Computed values

Na$_{4}$ZnO$_{3}$ [P$\bar{1}$] by DFT-r2SCAN → total magnetic moment 0.00 μB per formula unit
MgZn$_{4}$Te$_{5}$ [I$\bar{4}$] by r²SCAN+rVV10 → total spin moment per formula unit 0.00 μB
CeEuPt$_{2}$Ge$_{4}$ [Amm2] by DFT-r2SCAN → total magnetic moment 0.00 μB/formula unit
IrPt$_{4}$Ag$_{3}$ [P3m1] by DFT (LDA) (remark: doubtful) → magnetic moment 0.00 μB per formula unit
TiKrCl$_{3}$ [P6$_{3}$/mmc] by DFT-r2SCAN → net magnetic moment 0.00 μB/formula unit
MgPtTeO$_{6}$ [P312] by r²SCAN+rVV10 → magnetic moment 0.00 μB per formula unit
UPd2Ge2 [I4/mmm] by DFT-HSE06 → net magnetic moment 0.00 μB per formula unit
manganese niobate [C2/m] by DFT-PBEsol (remark: other calculations of this phase find no net moment) → net moment per formula unit 5.00 μB
iron pyroborate [P$\bar{1}$] by r²SCAN+rVV10 → net moment 0.00 μB/formula unit
SrCuBi [P6$_{3}$/mmc] by DFT-PBEsol → total spin moment per formula unit 0.00 μB
cesium bismuth molybdate [P$\bar{3}$] by r²SCAN+rVV10 → total magnetic moment 0.00 μB per formula unit
K3FeO2 [P41212] by DFT-r2SCAN → total spin moment 0.00 μB/formula unit